DFT results

[r2SCAN+U] VSb3(PO4)6 (space group P1): per-axis rms displacement of V atoms from equilibrium at 298 K = 0.067 Å, per-axis rms displacement of Sb atoms from equilibrium at 298 K = 0.062 Å, per-axis rms displacement of P atoms from equilibrium at 298 K = 0.067 Å, per-axis rms displacement of O atoms from equilibrium at 298 K = 0.100 Å
[r2SCAN+U] nickel manganese oxide NiMn2O6 (space group P-31m, trigonal): per-axis rms displacement of Ni atoms from equilibrium at 298 K = 0.063 Å, per-axis rms displacement of Mn atoms from equilibrium at 298 K = 0.061 Å, per-axis rms displacement of O atoms from equilibrium at 298 K = 0.075 Å
[DFT-r2SCAN] RbAuH4 (space group C2/c): per-axis rms displacement of Rb atoms from equilibrium at 298 K = 0.194 Å, per-axis rms displacement of Au atoms from equilibrium at 298 K = 0.185 Å, per-axis rms displacement of H atoms from equilibrium at 298 K = 0.269 Å